Simulation summary

NaCl-type indium monotelluride, spin-orbit: if heavy | Eliashberg theory (on r²SCAN's linear response, with PBEsol's spin-orbit correction) | ξ$_{clean}$ (r²SCAN, incl. spin-orbit coupling correction, if any): 243 nm | r2SCAN pairing gap variation over the Fermi surface, with spin-orbit correction if any: 28 % | λ⟨ω²⟩ (r2SCAN, with any SOC correction): 70 meV²